## trigonal NiRh$_2$Pd$_2$ (P$\bar{3}$m1)
DFT-r2SCAN results
partial DOS of Ni 3d states at E$_F$ per eV and Ni atom: 0.59
partial DOS of Rh 4d states at E$_F$ per eV and Rh atom: 1.67
partial DOS of Pd 4d states at E$_F$ per eV and Pd atom: 0.59

## tetragonal RhIrCu$_4$ (P4/mmm)
PET-OMAD-S (machine-learned potential) results
frequency of the lowest Γ-point optical mode (negative values denote imaginary frequencies): 74.52 1/cm

## tetragonal ordered LaSn$_{2.5}$Ge$_{0.5}$ (I4mm)
DFT-r2SCAN results
average La Bader charge: 1.37 e
average Sn Bader charge: -0.41 e
average Ge Bader charge: -0.67 e

## ZnCrIrO6 (P42nm)
DFT-r2SCAN results
normalized volume derivative of the magnetic moment, (V/M)(dM/dV): 2.34
incompressibility K: 205 GPa